CGe3V5 (P63/mcm, hexagonal), (21-30) surface
functional: r2SCAN
work function: 4.70 eV

RbTe4Y (P4/nbm, tetragonal)
functional: r2SCAN+rVV10
energy of formation: -1.11 eV per atom

ScPtAg (Cmcm)
functional: r2SCAN
shear modulus: 37.2 GPa
Young's modulus: 101 GPa
Poisson ratio: 0.36
density: 11 g/cm³
hydrostatic bulk modulus: 119 GPa
universal anisotropy index: 2.7

Al2IrSr (R-3m, rhombohedral)
functional: r2SCAN
reflectance (450 nm): 43 %
reflectance (550 nm): 54 %
reflectance (633 nm): 58 %
reflectance (650 nm): 58 %

LaPaSe4 (P4/mmm, tetragonal)
functional: r2SCAN+rVV10
mean Bader charge (La): 1.84 e
mean Bader charge (Pa): 2.20 e
mean Bader charge (Se): -1.01 e

Cr4Sn (I4/m)
functional: WC
calculated band gap: 0.00 eV

AuNSc2Zr (P4/mmm, tetragonal)
functional: r2SCAN
shear modulus: 89.1 GPa
Young's modulus: 222 GPa
Poisson ratio: 0.25
density: 7.66 g/cm³
hydrostatic bulk modulus: 145 GPa
universal anisotropy index: 0.11

AsLiNa2S4 (I-42m, tetragonal)
functional: r2SCAN
distance to the next valence band: 0.00 eV

Co2Pd2Pt3 (C2/m, monoclinic)
functional: r2SCAN
elastic constant (C11): 323 GPa
elastic constant (C12): 186 GPa
elastic constant (C13): 146 GPa
elastic constant (C22): 279 GPa
elastic constant (C23): 195 GPa
elastic constant (C33): 300 GPa

CGaTi2 MAX phase (P63/mmc, hexagonal), F_C center, 1 in 8
functional: PBEsol
density of states within about 0.4 eV of the Fermi level: 0.417 states/eV per atom

tetragonal lanthanum oxide fluoride, Cl_O center
functional: r2SCAN with HSE06 band edges
zero phonon line (hole capture at charge 0): 5.26 eV
relaxation energy (hole capture at charge 0): 0.97 eV
mean phonon energy (hole capture at charge 0): 46 meV
lower bound on the Huang Rhys factor (hole capture at charge 0): 21.0
emission peak if radiative (hole capture at charge 0): 4.30 eV

zinc-blende Ge0.5Si0.5, Ni_Si center
functional: r2SCAN with HSE06 band edges
remark: further charges may be stable
transition level above valence band (0/-1): 0.59 eV
transition level below conduction band (0/-1): 0.51 eV
transition level above valence band (-1/-2): 1.07 eV
transition level below conduction band (-1/-2): 0.03 eV